{"formula": "BaGa4Se7(010) slab", "sg": "Pc, No. 7", "case": "terminated by a half layer of Se, with BaGaSe beneath, from the bulk band edges", "xc": "HSE06", "surface electron affinity (EA) [eV]": 3.84}
{"formula": "PbAl2O4", "sg": "Ama2", "case": "(100) surface, ending in AlO over O, from the bulk band edges", "xc": "HSE06", "surface electron affinity (EA) [eV]": 2.51}
{"formula": "Ag2SiS3(100) slab", "sg": "P2_1/c, No. 14", "case": "Ag-terminated, with S beneath, from the bulk band edges", "xc": "r2SCAN", "surface electron affinity (EA) [eV]": 3.82}
{"formula": "WSTe", "sg": "Pmma, No. 51", "case": "sheet, 2L", "xc": "HSE12", "surface electron affinity (EA) [eV]": 3.55}
{"formula": "Ca2W3O8", "sg": "Cm", "case": "(22-3) surface, ending in W2O4 (out of Ca2W3O8) over Ca2W3O8, from the bulk band edges", "xc": "HSE06", "surface electron affinity (EA) [eV]": 3.44}
{"formula": "Tb3InS6(110) slab", "sg": "Pnnm, No. 58", "case": "terminated by a half layer of In2S4, with S beneath, from the bulk band edges", "xc": "r2SCAN", "remark": "4f levels left out", "surface electron affinity (EA) [eV]": 5.02}
{"formula": "ScBi4SbTe9", "sg": "Cm", "case": "sheet, 2 layers", "xc": "HSE06+D3(BJ)", "remark": "doubtful", "surface electron affinity (EA) [eV]": 4.58}
{"formula": "FeRuO4", "sg": "P21/c", "case": "(10-1) surface, ending in 2 O over FeRu, from the bulk band edges", "xc": "HSE06", "surface electron affinity (EA) [eV]": 6.57}
{"formula": "FeVO4-II(010) slab", "case": "terminated by a half layer of Fe, with 2 O beneath, from the bulk band edges", "xc": "HSE06", "surface electron affinity (EA) [eV]": 5.83}
{"formula": "Sr3ZnNb2O9(10-11) slab", "sg": "P-3m1, No. 164", "case": "terminated by a half layer of ZnO2, with SrO beneath, from the bulk band edges", "xc": "r2SCAN", "surface electron affinity (EA) [eV]": 2.64}
{"formula": "hexagonal Gd2O3(0001) slab", "sg": "P-3m1, No. 164", "case": "O-terminated, with Gd beneath, from the bulk band edges", "xc": "HSE06", "surface electron affinity (EA) [eV]": 1.37, "experimental value": "Gd2O3 (Ia-3): surface electron affinity = 2.5 eV"}
{"formula": "InAl3AsSb3(010) slab", "sg": "Cm, No. 8", "case": "slab thickness = 6.5 Å", "xc": "PBEsol", "surface electron affinity (EA) [eV]": 4.91}
{"formula": "Ba3In4O9(02-27) slab", "sg": "R32, No. 155", "case": "terminated by BaIn2O3 (out of Ba3In4O7), with O beneath, from the bulk band edges", "xc": "HSE06", "surface electron affinity (EA) [eV]": 2.38}
{"formula": "ScNbIr2Sb2", "sg": "Pmn21", "case": "(100) surface, ending in ScNbIr2Sb2 over ScNbIr2Sb2, from the bulk band edges", "xc": "r2SCAN", "surface electron affinity (EA) [eV]": 3.56}
{"formula": "LiSr2ReN4(10-1) slab", "sg": "P2_1/m, No. 11", "case": "Li-terminated, with Sr beneath, from the bulk band edges", "xc": "HSE06", "surface electron affinity (EA) [eV]": 0.64}
{"formula": "clinopyroxene CaZnGe2O6(110) slab", "sg": "C2/c, No. 15", "case": "GeO2-terminated, with O beneath, from the bulk band edges", "xc": "HSE06", "surface electron affinity (EA) [eV]": 4.50}
{"formula": "CsPb2F5(100) slab", "sg": "I4/mmm, No. 139", "case": "slab thickness = 4.7 Å", "xc": "r2SCAN", "remark": "doubtful: the cells may differ in a second way, such as a distortion that only some of them made, so their differences needn't come from the stated change", "surface electron affinity (EA) [eV]": 0.82}
{"formula": "SnInSbTe4", "case": "sheet", "xc": "LDA", "remark": "doubtful", "electron affinity (EA) [eV]": 5.06}
{"formula": "Fe2CrSi(110) slab", "sg": "Fm-3m, No. 225", "case": "Fe2CrSi-terminated, with Fe2CrSi beneath, from the bulk band edges", "xc": "r2SCAN", "surface electron affinity (EA) [eV]": 4.54}
{"formula": "Pb2Sn2S3Se", "sg": "R-3m", "case": "(10-10) surface, 3.6 Å film", "xc": "SOGGA", "surface electron affinity (EA) [eV]": 4.01}
{"formula": "LaTa3O9(100) slab", "sg": "C2/m, No. 12", "case": "terminated by a half layer of O, with 2 O and Ta beneath, from the bulk band edges", "xc": "HSE06", "surface electron affinity (EA) [eV]": 4.10}
{"formula": "CsAl(NH2)4", "sg": "P4/n", "case": "(100) surface, ending in H over NH, from the bulk band edges", "xc": "r2SCAN+rVV10", "surface electron affinity (EA) [eV]": 0.35}
{"formula": "HfMnO4(010) slab", "sg": "P2/c, No. 13", "case": "slab thickness = 15.4 Å", "xc": "HISS", "remark": "not the ground state", "surface electron affinity (EA) [eV]": 5.99}
{"formula": "antiperovskite Na3OCl(110) slab", "case": "terminated by a half layer of Na, with NaOCl beneath, from the bulk band edges", "xc": "HSE06", "surface electron affinity (EA) [eV]": 0.23}
{"formula": "KGaH2", "sg": "Cmcm", "case": "(001) surface, 18.0 Å film", "xc": "r2SCAN", "surface electron affinity (EA) [eV]": 2.69}
{"formula": "La3BiO7", "sg": "Cmcm", "case": "(110) surface, ending in half a plane of O over 2 O and La, from the bulk band edges", "xc": "r2SCAN", "surface electron affinity (EA) [eV]": 3.72}
{"formula": "Ba2Ti6O13(20-1) slab", "sg": "C2/m, No. 12", "case": "O-terminated, with O and Ba beneath, from the bulk band edges", "xc": "r2SCAN+U", "surface electron affinity (EA) [eV]": 2.48}
{"formula": "Cd2Mn3O8(110) slab", "sg": "C2/m, No. 12", "case": "O-terminated, with O and Cd beneath, from the bulk band edges", "xc": "r2SCAN+U", "surface electron affinity (EA) [eV]": 4.69}
{"formula": "Zn4P6N12S(211) slab", "sg": "I-43m, No. 217", "case": "terminated by a half layer of N, with N and 3 Zn beneath, from the bulk band edges", "xc": "HSE06", "surface electron affinity (EA) [eV]": 2.02}
{"formula": "Na2Ta4O11", "sg": "R-3c", "case": "(11-20) surface, ending in 2 O (out of TaO2) over half a plane of O, 2 Ta, 2 O, Ta (out of TaO2) and 2 O, from the bulk band edges", "xc": "HSE06", "surface electron affinity (EA) [eV]": 3.40}
{"formula": "BaSrSeS(10-11) slab", "sg": "R3m, No. 160", "case": "terminated by a half layer of Se, with Sr beneath, from the bulk band edges", "xc": "r2SCAN+rVV10", "surface electron affinity (EA) [eV]": 3.12}
{"formula": "Y2Ru2O7", "sg": "Fd-3m", "case": "(100) surface, ending in half a plane of Y2Ru2 over O, from the bulk band edges", "xc": "r2SCAN", "surface electron affinity (EA) [eV]": 3.23}